With GGA-PBEsol, we obtain for InMo2C in P-6m2 a cell volume (4 atoms) of 56.38 Å³. With PET-OMat-S (machine-learned potential), we obtain for SnCdCu2S2Se2 in C2 a cell volume of 375.2 Å³ and a number of formula units Z of 2. With LAK, we obtain for CsCl-type MnZn a cell volume (2 atoms) of 30.58 Å³. With MACE-MPA-0 (machine-learned potential), we obtain for α-quartz SiO2 in P3_221 a cell volume (9 atoms) of 120.4 Å³ and a volume per atom of 13.37 Å³. With GGA-PBEsol, we obtain for Al4FeMn3Y2C2 in Fmmm a cell volume (Z = 4) of 656.5 Å³ and a volume per atom of 13.68 Å³. Calculations on AlMn3C in Pm-3m with r²SCAN yield a cell volume of 62.00 Å³, a number of atoms in the cell of 5 and a volume per atom of 12.40 Å³. With PBE+D3(BJ), we obtain for NbCl5 in I4/m a cell volume of 318.8 Å³ and a number of formula units Z of 2. With PET-OMAD-S (machine-learned potential), we obtain for CsAuSe in Cmcm a cell volume of 420.8 Å³ and a number of atoms in the cell of 12. With GGA-PBEsol, we obtain for NaCuCd4In2S8 in Amm2 a cell volume of 769.7 Å³ and a number of formula units Z of 2. With r²SCAN, we obtain for Mg5CaTe2O12 in P1 a cell volume (20 atoms) of 231.0 Å³ and a volume per atom of 11.55 Å³. Calculations on CdSrSbF in P4/nmm with r²SCAN yield a cell volume of 189.9 Å³ and a number of atoms in the cell of 8. Calculations on Gd3BiRh4O14 in R-3m with r²SCAN yield a cell volume (hexagonal axes, Z = 3) of 797.3 Å³ and a volume per atom of 12.08 Å³.